Calculated properties

Calculations on Sr2CdZnO2S2 (P3m1) with r2SCAN yield a computed least direct gap of 2.60 eV.